intermetallic VPt$_8$, thin (110)-oriented layer, thickness of about 12 Å, with substitution of the outermost Pt by Pd by PBEsol+DMFT -> electronic heat capacity coefficient γ 24.336 mJ/(mol K²)